DFT results

Compound & Space group & Functional & Remark & M_tot per f.u. [μ_B] \\
\hline
AsTeCl & Amm2 & r2SCAN+D4 & - & 0.00 \\
Fe6SnGe2Si3 & P3m1 & revPBE & another spin order may be lower & 6.57 \\
GaCo4Mn3 & I4/mmm & r²SCAN & - & 12.2 \\
Sc3MgNOF12 & R3m & r2SCAN+rVV10 & - & 0.00 \\
AuIrF6 & R-3 & r2SCAN+SOC & another spin order may be lower & 1.37 \\
Al2Pd5Pr & I4/mmm & r²SCAN & 4f moments left out & 0.00 \\
MgScNb3VN6 & P6322 & PBEsol & - & 1.03 \\
Th3Pd5 & P-62m & r²SCAN & - & 0.00 \\
AlZnIr2 & Fm-3m & r²SCAN & - & 0.00 \\
Cu3Si & Pmmn & r²SCAN & - & 0.00 \\
OsFe2YB2 & R-3m & r²SCAN & - & 0.00 \\
Ni3MoO6 & P-3m1 & r2SCAN+U & - & 0.00 \\